Sc₄SbTe₂S₂ in C2/m was studied in HSE06 hybrid DFT, where its cell volume (18 atoms) equals 435.4 Å³. Mg₄ZrAg₅ in P4/mmm was studied in WC, where its unit cell volume equals 179.7 Å³, its number of formula units Z equals 1 and its volume per atom equals 17.97 Å³.